First-principles data

1. SrSn₂I₆ (C2/m): r2SCAN+rVV10 shifted to the HSE06 gap refractive index at 589 nm (at 37° from c) 2.49, refractive index at 589 nm (at 47° from a) 2.56, refractive index at 589 nm (along b) 2.58
2. Rb₂BaPaS₄ (P2/m): r2SCAN+rVV10 shifted to the HSE06 gap refractive index at 589 nm (nearly perpendicular to the ab plane) 2.06, refractive index at 589 nm (along b) 2.16, refractive index at 589 nm (at 8° from a) 2.30
3. Na₂Mn₂CrO₆ (C2): r2SCAN+U shifted to the HSE06 gap refractive index at 589 nm (nearly perpendicular to the ab plane) 1.92, refractive index at 589 nm (at 8° from a) 2.20, refractive index at 589 nm (along b) 2.31
4. NaCa₂C₃H (P4/mbm): r2SCAN shifted to the HSE06 gap refractive index at 589 nm (across c) 2.74, refractive index at 589 nm (along c) 2.48
5. C₁₂H₁₈Cu₄I₄N₄ (P-1): r2SCAN+rVV10 shifted to the HSE06 gap refractive index at 589 nm (at 38° from c) 1.92, refractive index at 589 nm (at 39° from a) 2.03, refractive index at 589 nm (at 54° from c) 2.08
6. Na₂Ag₂CuCl₆ (C2/m): r2SCAN shifted to the HSE06 gap refractive index at 589 nm (perpendicular to the ab plane) 2.17, refractive index at 589 nm (along b) 2.51, refractive index at 589 nm (along a) 2.40
7. BaSrY₄O₈ (Pmc2₁): r2SCAN shifted to the HSE06 gap refractive index at 589 nm (along a) 1.97, refractive index at 589 nm (along b) 1.96, refractive index at 589 nm (along c) 1.94
8. NaLi₂IrCl₈ (P-1): r2SCAN+rVV10 shifted to the HSE06 gap refractive index at 589 nm (at 30° from a) 1.07, refractive index at 589 nm (at 46° from b) 1.65, refractive index at 589 nm (at 36° from c) 1.94
9. Ra₂MnAs₂ (Ibam): r2SCAN+rVV10 shifted to the HSE06 gap refractive index at 589 nm (along a) 3.66, refractive index at 589 nm (along b) 3.56, refractive index at 589 nm (along c) 4.17
10. CuZn₂GaTe₄ (I-42m): r2SCAN+rVV10 shifted to the HSE06 gap refractive index at 589 nm (across c) 3.46, refractive index at 589 nm (along c) 3.38
11. YBiO₂I₂ (P4mm): r2SCAN+rVV10 shifted to the HSE06 gap refractive index at 589 nm (across c) 2.60, refractive index at 589 nm (along c) 2.40
12. SrYAgCl6 (P-31c): r2SCAN+rVV10 shifted to the HSE06 gap refractive index at 589 nm (across c) 1.77, refractive index at 589 nm (along c) 1.76
13. MnFe₃Te₄ (Cm): r2SCAN shifted to the HSE06 gap refractive index at 589 nm (along c) 3.00, refractive index at 589 nm (along a) 3.45, refractive index at 589 nm (along b) 3.92
14. ReGaSi (P4/nmm): r2SCAN shifted to the HSE06 gap with spin–orbit coupling refractive index at 589 nm (across c) 4.52, refractive index at 589 nm (along c) 5.61
15. Er2PoS2 (Immm): r2SCAN+rVV10 shifted to the HSE06 gap refractive index at 589 nm (along a) 3.23, refractive index at 589 nm (along b) 2.59, refractive index at 589 nm (along c) 2.99
16. Sr2La6Cu3TiO16 (Cmmm): r2SCAN shifted to the HSE06 gap refractive index at 589 nm (along a) 2.24, refractive index at 589 nm (along b) 2.05, refractive index at 589 nm (along c) 2.22
17. CsNaTlSb (R3m): r2SCAN+rVV10 shifted to the HSE06 gap refractive index at 589 nm (across c) 4.59, refractive index at 589 nm (along c) 3.13
18. Mn2V3Sb(PO4)6 (P1): r2SCAN+U shifted to the HSE06 gap refractive index at 589 nm (at 24° from b) 1.71, refractive index at 589 nm (at 55° from c) 1.71, refractive index at 589 nm (at 23° from a) 1.75
19. CuGaGeTe4 (I-4): r2SCAN shifted to the HSE06 gap with spin–orbit coupling refractive index at 589 nm (across c) 3.87, refractive index at 589 nm (along c) 3.72
20. CaEu(CN₂)Cl₂ (Cm): r2SCAN shifted to the HSE06 gap refractive index at 589 nm (at 25° from c) 1.76, refractive index at 589 nm (along b) 1.79, refractive index at 589 nm (at 17° from a) 2.01
21. LiTl₂MnBr₅ (Cmc2₁): r2SCAN+U+rVV10 shifted to the HSE06 gap refractive index at 589 nm (along a) 2.16, refractive index at 589 nm (along b) 2.16, refractive index at 589 nm (along c) 2.12
22. TlScCl₄ (P2/c): r2SCAN+rVV10 shifted to the HSE06 gap refractive index at 589 nm (at 40° from c) 1.88, refractive index at 589 nm (along b) 1.96, refractive index at 589 nm (at 34° from a) 1.96
23. Tl2Sn2S5 (C2/c): r2SCAN+rVV10 shifted to the HSE06 gap refractive index at 589 nm (at 8° from a) 2.84, refractive index at 589 nm (along b) 2.93, refractive index at 589 nm (nearly perpendicular to the ab plane) 3.13
24. LaThN₂I (P2₁/m): r2SCAN+rVV10 shifted to the HSE06 gap refractive index at 589 nm (perpendicular to the bc plane) 2.37, refractive index at 589 nm (along b) 2.49, refractive index at 589 nm (along c) 2.53
25. Ca₄PbSn (P4/mmm): r2SCAN shifted to the HSE06 gap refractive index at 589 nm (across c) 3.24, refractive index at 589 nm (along c) 3.15
26. lutetium molybdate (C2/c): r2SCAN shifted to the HSE06 gap refractive index at 589 nm (along b) 2.16, refractive index at 589 nm (at 28° from c) 2.24, refractive index at 589 nm (at 47° from a) 2.27
27. In₃MoO₇ (P2₁): r2SCAN+U shifted to the HSE06 gap refractive index at 589 nm (at 8° from c) 2.42, refractive index at 589 nm (along b) 2.43, refractive index at 589 nm (nearly perpendicular to the bc plane) 2.64
28. PbN2I2 (C2/m): r2SCAN shifted to the HSE06 gap with spin–orbit coupling refractive index at 589 nm (along c) 2.33, refractive index at 589 nm (along b) 2.55, refractive index at 589 nm (along a) 2.58
29. Rb₃Pt₂O₄ (Cmcm): r2SCAN shifted to the HSE06 gap refractive index at 589 nm (along a) 2.14, refractive index at 589 nm (along b) 1.80, refractive index at 589 nm (along c) 0.02
30. Rb₃Ac₂InO₆ (C2/m): r2SCAN shifted to the HSE06 gap refractive index at 589 nm (perpendicular to the ab plane) 1.85, refractive index at 589 nm (along a) 1.93, refractive index at 589 nm (along b) 1.93
31. AcS2 (P21/c): r2SCAN+rVV10 shifted to the HSE06 gap refractive index at 589 nm (along a) 2.54, refractive index at 589 nm (along b) 2.72, refractive index at 589 nm (along c) 2.92
32. PbMo₃(BO₃)₄ (C2): r2SCAN+U shifted to the HSE06 gap refractive index at 589 nm (at 46° from c) 2.02, refractive index at 589 nm (along b) 2.12, refractive index at 589 nm (at 24° from a) 2.14